Computed values

Calculations on tetragonal Nb2Se8Br (I422, tetragonal) with r²SCAN+rVV10 yield a ΔE_hull of 0.0 meV/atom, a cohesive energy of the solid of 3.99 eV atom⁻¹, a DOS at the Fermi level of 0.10 per eV per atom, a Sommerfeld parameter γ from the bare DOS at EF of 2.4 mJ/(mol K²) and a crystallographic density Dx of 5.28 g/cm³.

With PBEsol+DMFT, we obtain for TiW3S4Se4 (P3m1) a γ of 2.16 mJ/(mol K²).

With PBEsol+DMFT, we obtain for monoclinic Au4TiCu (C2/m, monoclinic) (superlattice with 2/2 periodicity) a γ of 9.816 mJ/(mol K²).

Calculations on CaLa2Mg (Immm) with r2SCAN meta-GGA yield a ΔE_hull of 53 meV/atom, a cohesive energy of the solid of 2.93 eV atom⁻¹, a DOS at the Fermi level of 0.88 per eV per atom, a Sommerfeld parameter γ from the bare DOS at EF of 8.24 mJ/(mol K²) and a crystallographic density Dx of 4.08 g/cm³.

Calculations on tetragonal SrPt2InSn (P4/nmm, tetragonal) with r2SCAN meta-GGA yield a ΔE_hull of 14 meV/atom, a cohesive energy of the solid of 4.60 eV atom⁻¹, a DOS at the Fermi level of 0.52 per eV per atom, a Sommerfeld parameter γ from the bare DOS at EF of 6.15 mJ/(mol K²), a crystallographic density Dx of 10.16 g/cm³ and a ΔEf with SOC of -0.806 eV atom⁻¹.

With r2SCAN meta-GGA, we obtain for Y2PtSe (R-3m) a ΔE_hull of 65 meV/atom, a cohesive energy of the solid of 5.76 eV atom⁻¹, a DOS at the Fermi level of 0.71 per eV per atom, a Sommerfeld parameter γ from the bare DOS at EF of 6.68 mJ/(mol K²), a crystallographic density Dx of 7.65 g/cm³ and a ΔEf with SOC of -1.637 eV atom⁻¹.

Calculations on Sc3Cu4Si4 (Immm) with r2SCAN meta-GGA yield a vibrational entropy S_vib at T = 50 K of 16 J/(mol K), a vibrational entropy S_vib at T = 100 K of 74 J/(mol K), a vibrational entropy S_vib at T = 200 K of 196 J/(mol K), a vibrational entropy S_vib at T = 298 K of 288 J/(mol K), a vibrational entropy S_vib at T = 600 K of 469 J/(mol K) and a vibrational entropy S_vib at T = 1000 K of 606 J/(mol K).

With r2SCAN meta-GGA, we obtain for triclinic ZnSnF4 (P-1, triclinic) a vibrational entropy S_vib at T = 50 K of 20.4 J/(mol K), a vibrational entropy S_vib at T = 100 K of 58.2 J/(mol K), a vibrational entropy S_vib at T = 200 K of 127.2 J/(mol K), a vibrational entropy S_vib at T = 298 K of 178.2 J/(mol K), a vibrational entropy S_vib at T = 600 K of 276.6 J/(mol K) and a vibrational entropy S_vib at T = 1000 K of 351.6 J/(mol K).